Compound & Space group & Theory & Result \\
\hline
SnAlSc & Cmcm & DFT (r2SCAN) & ⟨q_Bader⟩(Sc) 1.43 e; ⟨q_Bader⟩(Al) 0.22 e; ⟨q_Bader⟩(Sn) -1.66 e \\
Y2Pd2In & Cmmm & DFT (r2SCAN) & ⟨q_Bader⟩(Y) 1.67 e; ⟨q_Bader⟩(Pd) -1.28 e; ⟨q_Bader⟩(In) -0.79 e \\
C15H24Cl2FeN24O8 & R3 & r2SCAN+rVV10 & ⟨q_Bader⟩(Fe) 1.30 e; ⟨q_Bader⟩(C) 0.55 e; ⟨q_Bader⟩(O) -1.05 e; ⟨q_Bader⟩(N) -0.43 e; ⟨q_Bader⟩(H) 0.11 e; ⟨q_Bader⟩(Cl) 3.26 e \\
BaCa2Ge4 & Immm & DFT (r2SCAN) & ⟨q_Bader⟩(Ba) 1.21 e; ⟨q_Bader⟩(Ca) 1.36 e; ⟨q_Bader⟩(Ge) -0.98 e \\
C₁₀H₆Cl₂N₂O₂ & P2₁/c & r2SCAN+rVV10 & ⟨q_Bader⟩(C) 0.45 e; ⟨q_Bader⟩(H) 0.13 e; ⟨q_Bader⟩(O) -1.14 e; ⟨q_Bader⟩(N) -1.25 e; ⟨q_Bader⟩(Cl) -0.27 e \\
IrRu₂V₅ & I4/mmm & DFT (r2SCAN) & ⟨q_Bader⟩(V) 0.89 e; ⟨q_Bader⟩(Ru) -1.17 e; ⟨q_Bader⟩(Ir) -2.11 e \\
Rh₆Nb₃Zr & P2₁/m & DFT (r2SCAN) & ⟨q_Bader⟩(Zr) 1.66 e; ⟨q_Bader⟩(Nb) 1.16 e; ⟨q_Bader⟩(Rh) -0.86 e \\
RuCoTiSc & F-43m & DFT (r2SCAN) & ⟨q_Bader⟩(Sc) 1.48 e; ⟨q_Bader⟩(Ti) 1.34 e; ⟨q_Bader⟩(Co) -1.01 e; ⟨q_Bader⟩(Ru) -1.81 e \\
CuLuRbSe₃ & Cmcm & r2SCAN+rVV10 & ⟨q_Bader⟩(Rb) 0.81 e; ⟨q_Bader⟩(Lu) 1.88 e; ⟨q_Bader⟩(Cu) 0.40 e; ⟨q_Bader⟩(Se) -1.03 e \\
Sn₂MnTl₃Te₆ & C2/m & r2SCAN+rVV10 & ⟨q_Bader⟩(Tl) 0.41 e; ⟨q_Bader⟩(Mn) 0.97 e; ⟨q_Bader⟩(Sn) 0.78 e; ⟨q_Bader⟩(Te) -0.63 e \\
AlAgSi₂O₆ & C2/c & DFT (r2SCAN) & ⟨q_Bader⟩(Ag) 0.68 e; ⟨q_Bader⟩(Al) 2.59 e; ⟨q_Bader⟩(Si) 3.35 e; ⟨q_Bader⟩(O) -1.66 e \\
Ca3In4Sn & Cmcm & DFT (r2SCAN) & ⟨q_Bader⟩(Ca) 1.36 e; ⟨q_Bader⟩(In) -0.65 e; ⟨q_Bader⟩(Sn) -1.50 e \\
PtPd₅Ca₆ & Cmmm & DFT (r2SCAN) & ⟨q_Bader⟩(Ca) 1.34 e; ⟨q_Bader⟩(Pd) -1.28 e; ⟨q_Bader⟩(Pt) -1.66 e \\
La4PdPtI2 & P2/m & r2SCAN+rVV10 & ⟨q_Bader⟩(La) 1.44 e; ⟨q_Bader⟩(Pd) -1.90 e; ⟨q_Bader⟩(Pt) -2.20 e; ⟨q_Bader⟩(I) -0.84 e \\
VNp₂K₃Se₆ & C2/m & r2SCAN+rVV10 & ⟨q_Bader⟩(K) 0.79 e; ⟨q_Bader⟩(Np) 1.84 e; ⟨q_Bader⟩(V) 1.28 e; ⟨q_Bader⟩(Se) -1.22 e \\
C₁₂H₁₅Cl₂O₄P & P2₁ & r2SCAN+rVV10 & ⟨q_Bader⟩(C) 0.08 e; ⟨q_Bader⟩(H) 0.09 e; ⟨q_Bader⟩(P) 3.58 e; ⟨q_Bader⟩(O) -1.36 e; ⟨q_Bader⟩(Cl) -0.23 e \\